Calculations on ordered GaP0.25As0.75 (#121) with DFT-PBE yield a cell volume of 367.9 Å³ and a number of atoms in the cell of 16.
Calculations on BaYNi (Cmcm) with DFT (r2SCAN) yield a unit cell volume (Z = 4) of 387.1 Å³.
With hybrid DFT (HSE06), we obtain for CdHg4SeTe4 (#44) a unit cell volume of 680.4 Å³ and a number of formula units Z of 2.
With DFT (r2SCAN), we obtain for Ru4Pt3 (#166) a cell volume (hexagonal axes) of 300.5 Å³, a number of atoms in the cell of 21 and a volume per atom of 14.31 Å³.
Calculations on RhCu7 (#123) with r2SCAN+SOC yield a volume of the unit cell of 94.31 Å³, a number of formula units Z of 1 and a volume per atom of 11.79 Å³.
With DFT (r2SCAN), we obtain for SrBaHfZrO6 (#123) a unit cell volume of 287.2 Å³, a number of formula units Z of 2 and a volume per atom of 14.36 Å³.
Calculations on IrPt2Cu3 (#47) with SevenNet-l3i5 (machine-learned potential) yield a unit cell volume of 82.10 Å³ and a number of formula units Z of 1.
Calculations on Y2InN3 (P-3m1) with DFT (LDA) yield a volume of the unit cell (Z = 2) of 161.0 Å³.
With AM05, we obtain for hexagonal tantalum disilicide a volume of the conventional unit cell of 127.8 Å³ and a number of formula units Z of 3.
With rev-vdW-DF2, we obtain for Ga2AsBr (#187) a cell volume V (8 atoms) of 251.2 Å³.
Calculations on Fe2TiS4 (#164) with DFT (r2SCAN) yield a unit-cell volume of 138.2 Å³ and a number of formula units Z of 1.
With SevenNet-l3i5+D3(BJ) (machine-learned potential), we obtain for Na2AlGaSe4 (I-42m) a cell volume V of 351.5 Å³ and a number of formula units Z of 2.
Calculations on BePbCd2S4 (#121) with DFT-PBEsol yield a cell volume V (16 atoms) of 368.6 Å³.
Calculations on CsNa2As (#225) with PBEsol+D3 yield a cell volume of 446.0 Å³, a number of atoms in the cell of 16 and a volume per atom of 27.88 Å³.
Calculations on ScAuZnAl (F-43m) with DFT (r2SCAN) yield a unit-cell volume (16 atoms) of 269.4 Å³.
Calculations on Ti2PtCuAl2 (#187) with DFT-PBEsol yield a volume of the conventional unit cell of 88.25 Å³, a number of atoms in the cell of 6 and a volume per atom of 14.71 Å³.
With r2SCAN+rVV10, we obtain for PtI3Br (#9) a cell volume V (Z = 4) of 657.4 Å³.
With optB88-vdW, we obtain for YGeTe (#129) a unit cell volume (6 atoms) of 156.8 Å³.
Calculations on CaCu2Al3 (P6/mmm) with PET-OMAD-S (machine-learned potential) yield a unit-cell volume of 100.5 Å³ and a number of formula units Z of 1.
With DFT (r2SCAN), we obtain for TaNiGa (#189) a unit cell volume of 126.6 Å³ and a number of atoms in the cell of 9.
With DFT (r2SCAN), we obtain for Mg4NF5 (#12) a unit cell volume of 224.2 Å³ and a number of atoms in the cell of 20.
With PET-OMAD-S (machine-learned potential), we obtain for HgZn4S2Se3 (#8) a cell volume of 445.2 Å³ and a number of formula units Z of 2.
With rev-vdW-DF2, we obtain for LiCrGe2O6 pyroxene a volume of the conventional unit cell (Z = 4) of 437.2 Å³.
With r2SCANh, we obtain for BEL (La2Be2O5) (#15) a cell volume V (36 atoms) of 409.0 Å³.
Calculations on cobalt hydroxide phosphate (Co2(PO4)(OH)) (#58) with r2SCAN+U yield a unit cell volume (36 atoms) of 404.6 Å³.
Calculations on NaLiClI (#123) with revPBE yield a cell volume V of 111.2 Å³ and a number of formula units Z of 1.
With DFT (r2SCAN), we obtain for MgTi2CN2 (#194) a unit cell volume (Z = 2) of 120.0 Å³.
With MACE-MPA-0 (machine-learned potential), we obtain for CoRhNi4Al8 (#10) a unit-cell volume of 188.9 Å³ and a number of atoms in the cell of 14.
With DFT (r2SCAN), we obtain for ditantalum pentoxide (Ta2O5) (#65) a volume of the conventional unit cell of 193.0 Å³ and a number of formula units Z of 2.
Calculations on W4MoN5 (#187) with PET-OMAD-S (machine-learned potential) yield a cell volume V of 100.6 Å³ and a number of formula units Z of 1.
Calculations on LiCoOSe (#160) with PBE+U yield a unit-cell volume (hexagonal axes, 12 atoms) of 154.6 Å³.
Calculations on NbCo2Cu (#225) with optB88-vdW yield a cell volume of 199.2 Å³ and a number of atoms in the cell of 16.